First-principles data

- Rb2HfCl4Br2 [C2/m]: r²SCAN energy of formation -2.19 eV per atom
- tetragonal CoNi2Pt9 [P4/mmm]: r²SCAN calculated band gap 0.00 eV
- orthorhombic KCu2VS4 [Ama2]: r²SCAN bulk modulus 26 GPa
- rhombohedral ordered Ba1.75Sr0.25PbTiO6 [R-3m]: r²SCAN bulk modulus 150 GPa